Task: estimate the r²SCAN result for CaCu2Sn2 (space group C2/m).
Answer: vibrational entropy (50 K) 25.0 J/(mol K), vibrational entropy (100 K) 74.5 J/(mol K), vibrational entropy (200 K) 147.5 J/(mol K), vibrational entropy (298 K) 194.5 J/(mol K), vibrational entropy (600 K) 280.0 J/(mol K) and vibrational entropy (1000 K) 343.5 J/(mol K)

Q: What does r²SCAN give for NaNiP2Re (space group I-4m2)?
A: The energy above hull is 0.0 meV/atom, the cohesive energy is 4.51 eV/atom, the states at Fermi level is 0.27 per eV per atom, the unenhanced Sommerfeld coefficient is 3.15 mJ/(mol K²), the density is 6.29 g/cm³ and the formation energy with spin-orbit coupling is -0.484 eV/atom.

Task: estimate the r²SCAN result for InTh2 (space group I4/mcm).
Answer: energy above hull 8 meV/atom, cohesive energy 5.04 eV/atom, states at Fermi level 0.81 per eV per atom, unenhanced Sommerfeld coefficient 5.76 mJ/(mol K²), density 10.39 g/cm³ and formation energy with spin-orbit coupling -0.291 eV/atom

Q: What does PBEsol+DMFT give for Au2MoNi (space group P4mm)?
A: The electronic heat capacity coefficient γ is 8.428 mJ/(mol K²).

Task: estimate the r²SCAN result for Ca5Rh2Zn5 (space group C2/m).
Answer: energy above hull 71 meV/atom, cohesive energy 2.73 eV/atom, states at Fermi level 0.50 per eV per atom, unenhanced Sommerfeld coefficient 14.3 mJ/(mol K²) and density 4.36 g/cm³

Task: estimate the PBEsol+DMFT result for LuRu (space group Pm-3m).
Answer: electronic heat capacity coefficient γ 4.000 mJ/(mol K²)

Task: estimate the r²SCAN result for Gd4O12Zr3 (space group P1).
Answer: vibrational entropy (50 K) 27 J/(mol K), vibrational entropy (100 K) 99 J/(mol K), vibrational entropy (200 K) 260 J/(mol K), vibrational entropy (298 K) 397 J/(mol K), vibrational entropy (600 K) 690 J/(mol K) and vibrational entropy (1000 K) 923 J/(mol K)

Q: What does r²SCAN give for Cu2HgS2Se2Sn (space group Fmm2)?
A: The isochoric heat capacity (50 K) is 76.8 J/(mol K), the isochoric heat capacity (100 K) is 134.4 J/(mol K), the isochoric heat capacity (200 K) is 176.8 J/(mol K), the isochoric heat capacity (298 K) is 188.0 J/(mol K), the isochoric heat capacity (600 K) is 196.8 J/(mol K) and the isochoric heat capacity (1000 K) is 198.4 J/(mol K).